DFT results

r2SCAN meta-GGA gives tetragonal Mn7Si2B6 (I-4m2, #119) a volume of the unit cell (Z = 4) of 534.0 Å³.

r2SCAN meta-GGA gives triclinic cadmium pyrophosphate (P-1, #2) a volume of the unit cell (Z = 2) of 268.4 Å³.

DFT (PBEsol) gives rhombohedral Pt2AuSn4 (R-3m, #166) a volume of the unit cell (hexagonal axes, 21 atoms) of 456.4 Å³.

DFT (PBE) predicts that cubic AlCNi3 (Pm-3m, #221) has a volume of the unit cell of 53.71 Å³ and a number of formula units Z of 1.

optB88-vdW predicts that tetragonal YSc2InC (P4/mmm, #123) has a volume of the unit cell (Z = 1) of 102.3 Å³ and a volume per atom of 20.45 Å³.

SevenNet-l3i5 (machine-learned potential) predicts that orthorhombic SnPbSeTe (Pmm2, #25) has a volume of the unit cell (4 atoms) of 130.9 Å³.

r2SCAN meta-GGA gives monoclinic ScHf7N10 (Pm, #6) a volume of the unit cell of 227.3 Å³ and a number of atoms in the cell of 18.

r2SCAN meta-GGA gives Y3Pd2Mg (P4/mmm) a volume of the unit cell (Z = 1) of 140.2 Å³.

rVV10 predicts that h-BN (P63/mmc) has a volume of the unit cell of 36.54 Å³ and a number of atoms in the cell of 4.

r2SCAN meta-GGA gives Zr2NbVN4 (Pmm2) a volume of the unit cell (8 atoms) of 87.27 Å³.

PET-MAD-S 1.6 (machine-learned potential) predicts that tetragonal In2S2Te (I41md, #109) has a volume of the unit cell of 635.3 Å³ and a number of formula units Z of 4.

r2SCAN meta-GGA gives orthorhombic Ru6Ag6CuNi3 (Fmm2, #42) a volume of the unit cell of 910.8 Å³ and a number of atoms in the cell of 64.

vdW-DF3-opt2 predicts that orthorhombic InSbSe (Pnma, #62) has a volume of the unit cell of 359.5 Å³ and a number of atoms in the cell of 12.

r2SCAN meta-GGA gives scheelite-type CaMoO4 (I41/a) a volume of the unit cell of 311.0 Å³ and a number of formula units Z of 4.

r2SCAN meta-GGA gives monoclinic HfTi2Si3 (C2, #5) a volume of the unit cell of 372.9 Å³ and a number of atoms in the cell of 24.

r2SCAN meta-GGA gives orthorhombic Ni5Sb (Cmmm, #65) a volume of the unit cell of 141.8 Å³ and a number of formula units Z of 2.

r2SCAN+rVV10 gives thortveitite (scandium disilicate) a volume of the unit cell (Z = 2) of 251.5 Å³.

r2SCAN meta-GGA gives MgCu2-type lanthanum dialuminide a volume of the unit cell of 538.1 Å³, a number of formula units Z of 8 and a volume per atom of 22.42 Å³.

DFT (PBEsol) predicts that WAs (Pnma) has a volume of the unit cell of 128.0 Å³ and a number of formula units Z of 4.

SevenNet-0 (machine-learned potential) predicts that cubic double perovskite Ba2YBiO6 has a volume of the unit cell (40 atoms) of 664.0 Å³.

DFT (PBEsol) predicts that monoclinic In3Al2AsSb4 (C2, #5) has a volume of the unit cell of 617.6 Å³, a number of formula units Z of 2 and a volume per atom of 30.88 Å³.

PET-OMAD-S (machine-learned potential) predicts that cubic Hf5SiN8 (F-43m, #216) has a volume of the unit cell of 682.7 Å³ and a number of atoms in the cell of 56.

r2SCAN+rVV10 predicts that Tl3AsSe3 (P213) has a volume of the unit cell of 815.1 Å³, a number of formula units Z of 4 and a volume per atom of 29.11 Å³.

r2SCAN meta-GGA gives ZrGa2-type TiAl2 a volume of the unit cell (Z = 4) of 188.6 Å³ and a volume per atom of 15.72 Å³.